Computed values

Task: estimate the r²SCAN+U+rVV10 result for TiAsO3 (P-1) (remark: the magnetic order is undecided).
Answer: largest atom-resolved magnetic moment 0.67 μB, μ_0M_s 0.17 T and ferromagnetic stabilization energy relative to the lowest competing magnetic order 0.0 meV per magnetic atom

As measured, CaTiO3 (perovskite, orthorhombic, Pnma) has a formation enthalpy of -1661 kJ/mol, or -3.4423 eV/atom (298 K).
Q: What does r2SCAN give for tetragonal calcium titanate (I4/mcm)?
A: The formation energy from the elements is -3.43 eV atom⁻¹.

Task: estimate the r2SCAN result for LiPbScO4 (Imma).
Answer: energy above hull (E_hull) 62 meV per atom, cohesion energy 5.03 eV atom⁻¹, calculated density 5.85 g cm⁻³ and ΔE_f with SOC -2.173 eV atom⁻¹

Q: What does r2SCAN give for IrPdAg2F8 (P-1)?
A: The C45 is -7.8 GPa, the C46 is 0.3 GPa and the C56 is -5.1 GPa.

Task: estimate the PBEsol0 result for Li2SiWO6 (R3).
Answer: calculated band gap 5.26 eV

Task: estimate the r²SCAN+rVV10 result for C9H9N3O4 (P-1).
Answer: electron effective mass m_n* (density of states) 6.1 m₀, N_c at room temperature 3.8e+20 per cm³, CB1–CB2 separation 0.23 eV, hole density-of-states effective mass 19 m₀, VB effective density of states at room temperature 2e+21 per cm³ and energy separation between the two highest valence bands 0.14 eV

Task: estimate the r2SCAN result for ordered BaAu2Ga1.5Al0.5 (P-4m2).
Answer: mean net atomic charge of Ba from Bader analysis 1.31 e, mean net atomic charge of Au from Bader analysis -1.25 e, mean net atomic charge of Ga from Bader analysis 0.33 e and mean net atomic charge of Al from Bader analysis 1.40 e

Q: What does r²SCAN+rVV10 give for ordered La3PTe1.5Se0.5 (C2/m)?
A: The C44 is 70.3 GPa, the C55 is 31.1 GPa, the C66 is 25.5 GPa, the C15 is 20.4 GPa, the C25 is -12.3 GPa and the C35 is -9.9 GPa.